Computed values

Calculations on conduction-band electrons in ZnBeS<sub>2</sub> in P-4m2 with HSE06 + spin-orbit coupling yield a Seebeck coefficient at 600 K (doping 1e+18 per cm³) of -581 μV/K, a Seebeck coefficient at 600 K (doping 1e+19 per cm³) of -384 μV/K, a Seebeck coefficient at 600 K (doping 1e+20 per cm³) of -200 μV/K and a Seebeck coefficient at 600 K (doping 1e+21 per cm³) of -66 μV/K.

Calculations on holes in YAgSn<sub>2</sub>Se<sub>4</sub> in P2/m with r2SCAN + spin-orbit coupling (remark: The undoped crystal's own electrons and holes change the coefficient by 10 μV/K or more up to 10¹⁸ per cm³ at 600 K and up to 10¹⁹ at 900 K, and the second set's often at heavier doping and lower temperature too. Those values hang on the gap, and on giving electrons and holes the same relaxation time. r2SCAN usually makes a gap too narrow. HSE06 gives these bands a gap of 0.90 eV) yield a Seebeck coefficient at 600 K (doping 1e+18 per cm³) of 598 μV/K, a Seebeck coefficient at 600 K (doping 1e+19 per cm³) of 435 μV/K, a Seebeck coefficient at 600 K (doping 1e+20 per cm³) of 243 μV/K and a Seebeck coefficient at 600 K (doping 1e+21 per cm³) of 82 μV/K.